{"formula": "rhombohedral BaNiRhCu", "sg": "R3m, #160", "xc": "r2SCAN", "intensity reflection coefficient at 450 nm [%]": 54, "intensity reflection coefficient at 550 nm [%]": 55, "intensity reflection coefficient at 633 nm [%]": 55, "intensity reflection coefficient at 650 nm [%]": 56}
{"formula": "orthorhombic Ag6SnSb", "sg": "Pmm2, #25", "xc": "r2SCAN", "interband imaginary permittivity ε″ at 3 eV": 13, "interband imaginary permittivity ε″ at 5 eV": 4.4}
{"formula": "tetragonal Y2Sc2Ge2O", "sg": "I4/mmm, #139", "xc": "r2SCAN", "d ln M/d ln V": 0.44, "hydrostatic bulk modulus [GPa]": 96.3}
{"formula": "trigonal Zr2SSeTe2", "sg": "P3m1, #156", "xc": "vdW-DF3-opt2", "electronic DOS in a window of about ±0.2 eV centered on the Fermi energy [states/eV per atom]": 0.261, "shear modulus (VRH average) [GPa]": 20.80, "VRH Young's modulus [GPa]": 50.69, "elastic stiffness c11 [GPa]": 85.39, "elastic stiffness c12 [GPa]": 18.12, "elastic stiffness c13 [GPa]": 10.66}
{"formula": "low-cristobalite aluminum orthophosphate", "xc": "r2SCAN", "second-order elastic constant C11 [GPa]": 41.8, "second-order elastic constant C12 [GPa]": 5.0, "second-order elastic constant C13 [GPa]": -4.7, "second-order elastic constant C22 [GPa]": 42.3, "second-order elastic constant C23 [GPa]": -4.6, "second-order elastic constant C33 [GPa]": 37.0}
{"formula": "tetragonal Cs2ReI2Br4", "sg": "I4/mmm, #139", "xc": "r2SCAN+rVV10", "DOS effective mass md* of the conduction band [m_e]": 5.8, "electron effective density of states (Nc) at 300 K [per cm³]": 3.5e+20, "energy separation to the next conduction band of the same spin [eV]": 0.00, "effective mass of a hole (m*h) [m_e]": 2.5, "density of states effective mass of holes [m_e]": 3.9, "effective density of states in the valence band at 300 K [per cm³]": 2e+20}
{"formula": "hexagonal PtAg5", "sg": "P-6m2, #187", "case": "copper-on-silver substitution (site 2 of 3), site fraction 1/20", "xc": "MS0", "remark": "doubtful: it includes the strain energy of another functional's geometry", "energy of substitution [eV]": 0.30}
{"formula": "MgCdGe2P4", "sg": "I-4", "case": "(001) surface, ending in half a plane of P over CdGe, from the bulk band edges", "xc": "r2SCAN", "surface electron affinity [eV]": 3.90}
{"formula": "junction between Sr0.5Ca0.5SnO3 and Ba0.5Sr0.5GeO3 grown on SrTiO3(001)", "xc": "a dielectric-dependent hybrid + SOC", "valence band offset of Sr0.5Ca0.5SnO3 with respect to Ba0.5Sr0.5GeO3 [eV]": -0.877, "calculated energy gap of Sr0.5Ca0.5SnO3 [eV]": 4.999, "calculated energy gap of Ba0.5Sr0.5GeO3 [eV]": 1.416}
{"formula": "triclinic Na7ZnAlSi3O12", "sg": "P1, #1", "xc": "r2SCAN", "calculated band gap [eV]": 3.56}
{"formula": "Ca3Sb2", "sg": "P-3m1", "xc": "r2SCAN+rVV10", "rms vibrational amplitude of calcium in the c direction at 298 K [angstrom]": 0.163, "root-mean-square displacement of calcium perpendicular to the c axis at 298 K [angstrom]": 0.124, "rms vibrational amplitude of antimony in the c direction at 298 K [angstrom]": 0.147, "root-mean-square displacement of antimony perpendicular to the c axis at 298 K [angstrom]": 0.111}
{"formula": "orthorhombic FeGeOTe", "sg": "P2_12_12_1, #19", "xc": "r2SCAN", "conduction-band effective mass [m_e]": 0.21}
{"formula": "monoclinic Pb2Sn2SeSTe2", "sg": "Pm, #6", "xc": "HSE06", "volume [Å³ per atom]": 30.4}
{"formula": "PbAuO2", "sg": "P-1", "xc": "r2SCAN", "average Bader charge of Pb [e]": 1.33, "average Bader charge of Au [e]": 0.74, "average Bader charge of O [e]": -1.04}
{"formula": "Si-Zr-O-N glass (cation ratio Si:Zr = 92:8, N/(N+O) = 0.17)", "xc": "r2SCAN+rVV10", "remark": "a learned potential made the glass", "electronic dielectric constant": 2.71, "static dielectric constant ε0": 5.71}
{"formula": "monoclinic AgAu4Sn", "sg": "C2/m, #12", "xc": "r2SCAN", "interband imaginary permittivity ε″ at 0.5 eV": 75, "interband imaginary permittivity ε″ at 0.75 eV": 70, "interband imaginary permittivity ε″ at 1 eV": 49, "interband imaginary permittivity ε″ at 1.25 eV": 29, "interband imaginary permittivity ε″ at 1.5 eV": 24, "interband imaginary permittivity ε″ at 2 eV": 14}
{"formula": "kesterite copper zinc tin sulfide", "xc": "r2SCAN", "calculated Eg (direct) [eV]": 0.474}
{"formula": "margarosanite (Ca2PbSi3O9)", "xc": "r2SCAN", "pressure derivative of the band gap [meV/GPa]": -2.4, "calculated derivative of the band gap with respect to ln V [eV]": 0.17, "calculated slope of the minimum direct gap vs. ln(V/V0) [eV]": -0.33, "hydrostatic bulk modulus [GPa]": 70.3}
{"formula": "trigonal CsKHgF6", "sg": "P3m1, #156", "xc": "PET-MAD-S 1.6 (machine-learned potential)", "formation energy per atom [eV/atom]": -1.98}
{"formula": "In4GaAs4P", "sg": "Imm2", "xc": "optB86b-vdW", "remark": "doubtful: it includes the strain energy of another functional's geometry", "formation energy per atom [eV/atom]": -0.20}
{"formula": "rhombohedral bismuth magnesium titanate", "sg": "R3, #146", "case": "temperature: 300", "xc": "HSE06", "lattice thermal cond. κ_latt ∥ c (T = 300 K, HSE06, Boltzmann eq.) [W/(m K)]": 2.21}
{"formula": "triclinic CdBiSb", "sg": "P1, #1", "xc": "r2SCAN+rVV10", "plasma frequency [eV]": 5.61, "rms band velocity at the Fermi level [×10⁵ m/s]": 9.73, "product of resistivity and mean free path [×10⁻¹⁶ Ω m²]": 16.6, "minimum unscreened plasma frequency [eV]": 3.89, "largest principal value of ωp [eV]": 6.65, "ρλ product along the best axis [×10⁻¹⁶ Ω m²]": 12.4}
{"formula": "CeAc2CoO6", "sg": "P21/c", "xc": "r2SCAN+U", "net spin moment [μB/atom]": 0.00}
{"formula": "orthorhombic PtSnSe", "sg": "Pca2_1, #29", "case": "arsenic-on-selenium substitution, in the growth regime where the defect forms most readily", "xc": "r2SCAN with HSE06 band edges", "E_form (EF at midgap) [eV]": 0.59}
{"formula": "orthorhombic RhIrPd", "sg": "Pmmn, #59", "xc": "r2SCAN", "interband imaginary permittivity ε″ at 3 eV": 13, "interband imaginary permittivity ε″ at 5 eV": 4.4}
{"formula": "cubic calcium indium oxide", "sg": "Fd-3m, #227", "xc": "r2SCAN+rVV10", "bulk modulus B [GPa]": 140}
{"formula": "Ni4Sb3Se5", "sg": "R3", "xc": "r2SCAN", "Ni 3d projected DOS at the Fermi level (states/eV per Ni atom)": 0.62, "Sb 5s projected DOS at the Fermi level (states/eV per Sb atom)": 0.081, "Sb 5p projected DOS at the Fermi level (states/eV per Sb atom)": 0.27, "Se 4p projected DOS at the Fermi level (states/eV per Se atom)": 0.45}
{"formula": "P-6m2 WN(10-10) on a P2_12_12_1 GeF2(011) substrate", "xc": "r2SCAN+rVV10 with HSE06 band edges", "remark": "this method failed a lab check: a barrier's change between two metals on one substrate", "ΦBn [eV]": 3.18, "ΦBp [eV]": 1.96}
{"formula": "rhombohedral LaMoN3", "sg": "R3c, #161", "xc": "r2SCAN", "remark": "signs depend on the cell's orientation", "ionic part of the EO coefficient r33 [pm/V]": -9.02, "ionic part of the EO coefficient r51 [pm/V]": -11.7, "ionic part of the EO coefficient r13 [pm/V]": -3.67, "ionic part of the EO coefficient r22 [pm/V]": -4.08}
{"formula": "orthorhombic vanadium disilicide", "sg": "Fddd, #70", "xc": "r2SCAN", "interband imaginary permittivity ε″ at 3 eV": 14, "interband imaginary permittivity ε″ at 5 eV": 25}
{"formula": "(11-22) hexagonal U2Al surface", "sg": "P6/mmm, #191", "xc": "r2SCAN", "E_vac − EF [eV]": 3.42}
{"formula": "cubic dicopper oxide", "sg": "Pn-3m, #224", "case": "defect pair of a chlorine-on-oxygen substitution and interstitial hydrogen", "xc": "HSE06", "remark": "shallow levels aren't counted", "highest charge state in which the defect is stable [e]": 2, "lowest stable q [e]": -2}